{"compound": "indium sesquitelluride (In2Te3)", "space_group": "#9", "method": "r²SCAN+rVV10", "volume of the unit cell (Z = 4) [Å³]": 718.8, "volume per atom [Å³]": 35.94}
{"compound": "Tl5Se3", "space_group": "I4/m", "method": "DFT (r2SCAN)", "volume of the unit cell (32 atoms) [Å³]": 946.9}
{"compound": "Na2LiGaH6", "space_group": "#225", "method": "DFT (PBEsol)", "volume of the unit cell [Å³]": 389.6, "number of formula units Z": 4}
{"compound": "Mg3Na2P2S", "space_group": "#123", "method": "SevenNet-0 (machine-learned potential)", "volume of the unit cell (Z = 1) [Å³]": 154.2}
{"compound": "AuAlGa", "space_group": "#216", "method": "DFT (r2SCAN)", "volume of the unit cell [Å³]": 219.0, "number of formula units Z": 4}
{"compound": "H3PSe4", "space_group": "Cm", "method": "HSE06+D3", "volume of the unit cell [Å³]": 388.2, "number of atoms in the cell": 16, "volume per atom [Å³]": 24.26}
{"compound": "CsCl-type NiGa", "method": "DFT (PBE)", "volume of the unit cell [Å³]": 24.89, "number of atoms in the cell": 2}
{"compound": "Re2STe3", "space_group": "P-3m1", "method": "DFT-LDA", "volume of the unit cell [Å³]": 252.9, "number of formula units Z": 2}
{"compound": "ZnAs2F12", "space_group": "#2", "method": "rev-vdW-DF2", "volume of the unit cell [Å³]": 188.5, "number of atoms in the cell": 15}
{"compound": "omega-zirconium", "method": "MS2", "volume of the unit cell (3 atoms) [Å³]": 68.39}
{"compound": "BaLa2SnO6", "space_group": "R3", "method": "HSEsol+SOC", "volume of the unit cell (hexagonal axes, Z = 3) [Å³]": 491.5}
{"compound": "LaPtGeN", "space_group": "#129", "method": "DFT (r2SCAN)", "volume of the unit cell [Å³]": 140.9, "number of formula units Z": 2, "volume per atom [Å³]": 17.61}
{"compound": "BiMnO4", "space_group": "#141", "method": "DFT (r2SCAN)", "volume of the unit cell [Å³]": 335.0, "number of atoms in the cell": 24, "volume per atom [Å³]": 13.96}
{"compound": "NaLi3GeO4", "space_group": "I41/a", "method": "DFT (r2SCAN)", "volume of the unit cell (144 atoms) [Å³]": 1544}
{"compound": "SiGe5P8", "space_group": "Cc", "method": "DFT (PBEsol)", "volume of the unit cell [Å³]": 1165, "number of atoms in the cell": 56}
{"compound": "In6Ga6S6Te5Se", "space_group": "#157", "method": "PET-OMat-S+D3(BJ) (machine-learned potential)", "volume of the unit cell [Å³]": 662.1, "number of atoms in the cell": 24}
{"compound": "MgLaSn2", "space_group": "#123", "method": "rev-vdW-DF2", "volume of the unit cell (4 atoms) [Å³]": 106.9, "volume per atom [Å³]": 26.72}
{"compound": "NbV2", "space_group": "Fd-3m", "method": "revTPSS", "volume of the unit cell [Å³]": 357.4, "number of atoms in the cell": 24}
{"compound": "Tm2O2(O2)", "space_group": "#12", "method": "DFT (r2SCAN)", "volume of the unit cell [Å³]": 145.7, "number of formula units Z": 2}
{"compound": "dipotassium hexaiodorhenate (K2ReI6)", "space_group": "#14", "method": "r²SCAN+rVV10", "volume of the unit cell [Å³]": 689.2, "number of formula units Z": 2, "volume per atom [Å³]": 38.29}
{"compound": "Ba2Sr2BiBr5", "space_group": "#71", "method": "r²SCAN+rVV10", "volume of the unit cell [Å³]": 768.6, "number of formula units Z": 2, "volume per atom [Å³]": 38.43}
{"compound": "BaZr2SbTe5", "space_group": "#44", "method": "r²SCAN+rVV10", "volume of the unit cell (18 atoms) [Å³]": 559.8, "volume per atom [Å³]": 31.10}
{"compound": "CdZn3GeO6", "space_group": "#160", "method": "DFT (PBEsol)", "volume of the unit cell (hexagonal axes) [Å³]": 390.0, "number of formula units Z": 3, "volume per atom [Å³]": 11.82}
{"compound": "Cs2AuAsCl6", "space_group": "#225", "method": "DFT (PBEsol)", "volume of the unit cell [Å³]": 1090, "number of atoms in the cell": 40}
{"compound": "Pd2NiSiGe2", "space_group": "#115", "method": "MACE-MPA-0 (machine-learned potential)", "volume of the unit cell [Å³]": 89.83, "number of atoms in the cell": 6, "volume per atom [Å³]": 14.97}
{"compound": "Sc2HfP2", "space_group": "P4/mbm", "method": "DFT (r2SCAN)", "volume of the unit cell (10 atoms) [Å³]": 178.7, "volume per atom [Å³]": 17.87}
{"compound": "TiVRu4Ni2", "space_group": "Cmmm", "method": "hybrid DFT (HSE06)", "volume of the unit cell (16 atoms) [Å³]": 202.5}
{"compound": "Cr3PtAu4", "space_group": "#10", "method": "DFT (r2SCAN)", "volume of the unit cell [Å³]": 130.3, "number of formula units Z": 1, "volume per atom [Å³]": 16.29}
{"compound": "CuMg4As3", "space_group": "#187", "method": "revPBE", "volume of the unit cell (Z = 1) [Å³]": 181.1}
{"compound": "Ga3Se4", "space_group": "#2", "method": "r²SCAN+rVV10", "volume of the unit cell (42 atoms) [Å³]": 1043, "volume per atom [Å³]": 24.84}
{"compound": "YNi2Ga", "space_group": "#194", "method": "BEEF-vdW", "volume of the unit cell [Å³]": 133.5, "number of formula units Z": 2}
{"compound": "B20 RuGe", "space_group": "#198", "method": "DFT-LDA", "volume of the unit cell (8 atoms) [Å³]": 110.4}